Simulation summary

At the HSE06 level, MgCd3Ta2Pd18 in I4mm shows an enthalpy of formation of -0.55 eV per atom.

At the vdW-DF2 level, Pd3Se in Cmcm (remark: doubtful: it includes the strain energy of another functional's geometry) shows an enthalpy of formation of 0.15 eV per atom.

At the SevenNet-l3i5 (machine-learned potential) level, OPTiY in P4/nmm shows an enthalpy of formation of -1.94 eV per atom.

At the PET-OMat-S (machine-learned potential) level, MgSi in Pnma shows an enthalpy of formation of -0.04 eV per atom.

At the r2SCAN+U level, F<sub>9</sub>Fe<sub>10</sub>O<sub>11</sub> in P1 shows an enthalpy of formation of -2.01 eV per atom.

According to PET-OMat-S (machine-learned potential), AuMgZn<sub>2</sub> in I-4m2 has an enthalpy of formation of -0.27 eV per atom.

According to r2SCAN+rVV10, As<sub>2</sub>MoO<sub>6</sub> in Fmm2 has an enthalpy of formation of -1.64 eV per atom.

At the SevenNet-0 (machine-learned potential) level, AgGe<sub>4</sub>La<sub>2</sub>Ni in Amm2 shows an enthalpy of formation of -0.66 eV per atom.

At the r2SCAN+rVV10 level, RbTlHgCl4 in P21/m shows an enthalpy of formation of -1.35 eV per atom.

According to BEEF-vdW, with its ensemble's spread, huanzalaite (MgO<sub>4</sub>W) has an enthalpy of formation of -2.46 eV per atom. As measured, it has a formation enthalpy of -1515.9 kJ/mol (monoclinic, 298.15 K).

According to optB88-vdW, LuPrSe<sub>3</sub> in Cmcm has an enthalpy of formation of -1.95 eV per atom.

At the r²SCAN level, ordered Na<sub>2</sub>AuP<sub>0.5</sub>As<sub>0.5</sub> in Amm2 shows an enthalpy of formation of -0.58 eV per atom.

According to r2SCAN+U, CuO<sub>6</sub>Si<sub>2</sub>Zn in C2/c has an enthalpy of formation of -2.35 eV per atom.

At the LDA level, GePbSi<sub>4</sub> in Cm shows an enthalpy of formation of 0.14 eV per atom.

According to r²SCAN, TiVC in I-42d has an enthalpy of formation of -0.63 eV per atom.

According to r2SCAN+D3(BJ)-ATM, SrCa3Rh4Sn4 in I4mm has an enthalpy of formation of -0.73 eV per atom.

According to r²SCAN, Ba2Sr3Pd in Cmcm has an enthalpy of formation of -0.21 eV per atom.

At the r2SCAN+rVV10 level, CsI<sub>8</sub>PuRb<sub>2</sub> in P2/m shows an enthalpy of formation of -1.37 eV per atom.

At the r2SCAN+rVV10 level, Rb<sub>3</sub>Sb<sub>3</sub>Sn in Cm shows an enthalpy of formation of -0.49 eV per atom.

At the r²SCAN level, IrO<sub>6</sub>Sr<sub>3</sub>Zn in C2/c shows an enthalpy of formation of -2.26 eV per atom.

According to revPBE+D3, Heusler HfInPd<sub>2</sub> has an enthalpy of formation of -0.70 eV per atom.

According to r2SCAN+rVV10, IrTe<sub>2</sub> in P-3m1 has an enthalpy of formation of -0.30 eV per atom.

At the LDA level, Ga<sub>2</sub>Pd in Fm-3m shows an enthalpy of formation of -0.46 eV per atom.

At the r²SCAN level, Br<sub>3</sub>GeRb<sub>5</sub>Zn in P2<sub>1</sub>/m shows an enthalpy of formation of -1.24 eV per atom.

According to r²SCAN, O<sub>3</sub>TeZn in Pbca has an enthalpy of formation of -1.33 eV per atom. When O3TeZn (Pbca) is measured, the formation enthalpy is -717.4 kJ/mol (crystalline).

At the PBEsol level, Ru2CuAg in Pmmm shows an enthalpy of formation of 0.54 eV per atom.

At the r²SCAN level, CuGa<sub>2</sub>Hf<sub>4</sub>Zn in R-3m shows an enthalpy of formation of -0.30 eV per atom.

At the r2SCAN+U+rVV10 level, Cl<sub>12</sub>CrMn<sub>2</sub>Rb<sub>6</sub> in I4/mmm shows an enthalpy of formation of -1.98 eV per atom.

At the r2SCAN+rVV10 level, Ca3Te2Se in Immm shows an enthalpy of formation of -2.04 eV per atom.

According to r²SCAN, monoclinic Ba<sub>2</sub>BiO<sub>6</sub>Ta has an enthalpy of formation of -2.81 eV per atom.

At the AM05 level, Li3Zn in Fm-3m (remark: doubtful: it includes the strain energy of another functional's geometry) shows an enthalpy of formation of -0.05 eV per atom.

According to r²SCAN, PbBiOsO6 in P-31c has an enthalpy of formation of -1.15 eV per atom.